Calculated properties

| crystal | symmetry | case | theory | result |
|---|---|---|---|---|
| Pt4S3O | I-42m | - | PET-OMAD-S (machine-learned potential) | mean coefficient of linear thermal expansion at T = 300 K 5.202 ppm/K; Grüneisen parameter at 300 K 0.934; molar heat capacity at constant pressure and 300 K 170.96 J/(mol K); third-law entropy at 298.15 K 223.04 J/(mol K) |
| Bi₂InTe₄ | R3̄m | - | r2SCAN+rVV10 | E_hull 36 meV atom⁻¹; cohesive energy Ec 2.82 eV per atom; DOS at EF 0.47 per eV per atom; bare linear specific-heat coefficient γb 7.70 mJ/(mol K²); theoretical density 7.36 g/cc; ΔEf with SOC -0.229 eV per atom |
| Mn₂Pt₃Rh₃ | Pmmm | - | DFT (r2SCAN) | E_hull 21 meV atom⁻¹; cohesive energy Ec 5.37 eV per atom; DOS at EF 0.72 per eV per atom; bare linear specific-heat coefficient γb 13.52 mJ/(mol K²); theoretical density 14.53 g/cc; ΔEf with SOC -0.390 eV per atom |
| Ge₄Nb₃Ti₃ | Amm2 | - | DFT (r2SCAN) | E_hull 22 meV atom⁻¹; cohesive energy Ec 5.53 eV per atom; DOS at EF 0.36 per eV per atom; bare linear specific-heat coefficient γb 8.5 mJ/(mol K²); theoretical density 7.26 g/cc |
| C₂MgNaO₆ | R3̄ | - | DFT (r2SCAN) | E_hull 68 meV atom⁻¹; cohesive energy Ec 5.32 eV per atom; DOS at EF 0.42 per eV per atom; bare linear specific-heat coefficient γb 9.9 mJ/(mol K²); theoretical density 2.58 g/cc |
| CuFeIr₆ | P4/mmm | on the lattice of FePt6Cu | PBEsol+DMFT | linear specific heat coefficient γ 33.496 mJ/(mol K²) |
| AsBeNa | P6₃/mmc | - | DFT (r2SCAN) | 50 K vibrational entropy 6.6 J/(mol K); 100 K vibrational entropy 25.2 J/(mol K); 200 K vibrational entropy 57.0 J/(mol K); 298 K vibrational entropy 81.0 J/(mol K); 600 K vibrational entropy 128.4 J/(mol K); 1000 K vibrational entropy 165.6 J/(mol K) |
| As₂Ca₆NO | P4/mmm | - | DFT (r2SCAN) | E_hull 102 meV atom⁻¹; cohesive energy Ec 4.14 eV per atom; DOS at EF 0.27 per eV per atom; bare linear specific-heat coefficient γb 6.3 mJ/(mol K²); theoretical density 3.35 g/cc |
| Cu₂IrNi₃ | P3̄m1 | - | PBEsol+DMFT | linear specific heat coefficient γ 40.272 mJ/(mol K²) |
| FeRuTi₄ | Amm2 | - | DFT (r2SCAN) | E_hull 28 meV atom⁻¹; cohesive energy Ec 5.29 eV per atom; DOS at EF 0.72 per eV per atom; bare linear specific-heat coefficient γb 10.26 mJ/(mol K²); theoretical density 6.51 g/cc |
| Cu₂GeO₃ | Imm2 | - | DFT (r2SCAN) | E_hull 200 meV atom⁻¹; cohesive energy Ec 4.33 eV per atom; DOS at EF 0.017 per eV per atom; bare linear specific-heat coefficient γb 0.24 mJ/(mol K²); theoretical density 5.79 g/cc |
| C₄La₄Ni₁₃ | Cmmm | - | DFT (r2SCAN) | E_hull 32 meV atom⁻¹; cohesive energy Ec 5.34 eV per atom; DOS at EF 0.48 per eV per atom; bare linear specific-heat coefficient γb 23.5 mJ/(mol K²); theoretical density 7.96 g/cc |
| Al₃Ge₂NiY₃ | P6̄2m | - | PBEsol+DMFT | linear specific heat coefficient γ 9.324 mJ/(mol K²) |
| CrNb₂Ru₃ | R3̄m | - | PBEsol+DMFT | linear specific heat coefficient γ 14.250 mJ/(mol K²) |
| Mn₃Nb₂Ti₃ | Immm | - | DFT (r2SCAN) | E_hull 38 meV atom⁻¹; cohesive energy Ec 4.63 eV per atom; DOS at EF 1.05 per eV per atom; bare linear specific-heat coefficient γb 19.84 mJ/(mol K²); theoretical density 6.66 g/cc |
| Ni₂PSiY | Fmm2 | - | PBEsol+DMFT | linear specific heat coefficient γ 5.370 mJ/(mol K²) |